Computed values

| Formula | Symmetry | Case | Functional | Remark | Result |
|---|---|---|---|---|---|
| Ti4Ni3PtGe4 | P-43m | - | LDA | - | orientationally averaged effective hole mass (harmonic average) 0.783 m_0 |
| BaSrOsH6 | F-43m | - | HISS | - | orientationally averaged effective hole mass (harmonic average) 3.855 m_0; G_VRH 27.61 GPa; Young's modulus E in the Hill approximation 70.34 GPa; maximum zone-centre vibrational frequency of the computational cell 1903 cm-1; formation energy referenced to the Fm-3m phases of Ba2OsH6 and Sr2OsH6 14.30 meV/atom; polycrystalline Poisson's ratio ν (Hill average) 0.274 |
| BeHgSiGeAs4 | I-4 | 1 + 1 superlattice | EV93 | - | orientationally averaged effective hole mass (harmonic average) 0.162 m_0 |
| Cd2Hg2Zn4SeS7 | Pm | +4.5% shear strain between [010] and [001] | PBEsol | - | orientationally averaged effective hole mass (harmonic average) 0.250 m_0; strain energy Es 2.437 meV/atom; shearing stress 0.768 GPa |
| AlGaTe2 | Cm | - | rVV10 | - | orientationally averaged effective hole mass (harmonic average) 0.169 m_0 |
| ZnC4H4Se2S2 | C2 | - | PBEsol | doubtful | orientationally averaged effective hole mass (harmonic average) 2.651 m_0 |
| RbCs2Cu3P2 | R-3m | - | PBEsol | - | orientationally averaged effective hole mass (harmonic average) 1.058 m_0; G_VRH 6.27 GPa; Young's modulus E in the Hill approximation 17.33 GPa; elastic stiffness constant C11 36.45 GPa; elastic stiffness constant C12 12.19 GPa; elastic stiffness constant C13 19.77 GPa |
| RbCd2BO3Br2 | R32 | - | PBEsol | - | orientationally averaged effective hole mass (harmonic average) 2.121 m_0; G_VRH 7.87 GPa; Young's modulus E in the Hill approximation 21.31 GPa; elastic stiffness constant C11 55.82 GPa; elastic stiffness constant C12 24.42 GPa |
| SnSiO4 | P2221 | - | PBEsol | - | orientationally averaged effective hole mass (harmonic average) 2.946 m_0 |
| Cs3K3Br2ClI3 | Cm | - | EV93 | doubtful | orientationally averaged effective hole mass (harmonic average) 1.921 m_0 |
| MgMn3SeTe3 | C2 | - | HISS | - | orientationally averaged effective hole mass (harmonic average) 0.559 m_0; max. atomic spin moment ms 4.650 μ_B |
| SiBiTe3 | R-3 | - | r²SCAN+D3(BJ) | - | orientationally averaged effective hole mass (harmonic average) 0.607 m_0 |